compound	space group	functional	volume per atom [Å3/atom]
CuAlW2O8 (copper aluminum tungsten oxide)	C2/c	DFT (r2SCAN)	10.4
K2SCl6	C2/m	DFT (PBEsol)	25.0
Ni8CrGe8Te7O48	P312	r2SCAN+U	10.5
Y3Co3Ni	Cmcm	DFT (r2SCAN)	18.5
Rb2Li2ZrTe4	C222	DFT (r2SCAN)	36.5
YScZnAl	F-43m	DFT (r2SCAN)	21.0
InGaP2 (indium gallium phosphide)	R3m	DFT (PBEsol)	22.7
intermetallic Nb3Ta2Mo2	R-3m	PET-OMat-S (machine-learned potential)	17.5